Calculated properties

We ran HSE06 on C15H19NO3S (space group P-1) and found that its computed smallest direct gap is 4.76 eV and its computed band-gap energy (incl. SOC) is 4.76 eV.

We ran r²SCAN on Mn3Ga2Al (space group Cmmm) and found that its volume per atom is 14.1 Å³/atom.

When Tl3Ag(SeO4)2 (space group P-3m1) is calculated with r²SCAN, the CBM effective mass is 0.64 m0.

We ran r²SCAN+SOC on conduction-band electrons in Sr2LaTa3O11 (space group Immm) and found that its Seebeck coefficient at 900 K and a carrier concentration of 1e+18 cm⁻³ is -748 μV K⁻¹, its Seebeck coefficient at 900 K and a carrier concentration of 1e+19 cm⁻³ is -550 μV K⁻¹, its Seebeck coefficient at 900 K and a carrier concentration of 1e+20 cm⁻³ is -353 μV K⁻¹ and its Seebeck coefficient at 900 K and a carrier concentration of 1e+21 cm⁻³ is -164 μV K⁻¹.

When K2CoF5 (space group Pmmm) is calculated with r²SCAN+U, the computed smallest direct gap is 2.40 eV.

When K2Na(CO3)(HCO3)·2H2O (space group Pnma) is calculated with r²SCAN+rVV10, the abs(CQ) for Na is 4.77 MHz and the highest-frequency Na NQR line is 2.45 MHz.

When Ba5Si2N6 (space group P212121) is calculated with r²SCAN, the maximum squared thickness-shear coupling factor is 3.2 %, the maximum effective transverse piezoelectric coefficient e31,f is 0.60 C/m2 and the energy harvesting figure of merit in the optimum orientation is 1.9 GPa.

We ran r²SCAN on Mg3Pd6Al (space group P21/m) and found that its mean net atomic charge of Mg from Bader analysis is 1.59 e, its mean net atomic charge of Pd from Bader analysis is -1.10 e and its mean net atomic charge of Al from Bader analysis is 1.83 e.

When ScGaO3 (space group P63cm) (at 300 K) is calculated with r²SCAN, the cubic force at classical thermal amplitudes (% of harmonic) is 15, the 4ph percentage of the scattering rate of heat-carrying modes is 3 and the percentage of κ_lat carried by phonon coherences is 6.

We ran r²SCAN on the (210) surface of wurtzite-derived CdGeN2 and found that its γ_surf is 1.58 J/m^2.

When Ba3LaS4 (space group P2/c) is calculated with r²SCAN+rVV10, the Fermi-level density of states is 0.30 per eV per atom.

We ran r²SCAN+U on SrNiF5 (space group C2/c) and found that its energy separation to the next valence band of the same spin is 0.33 eV.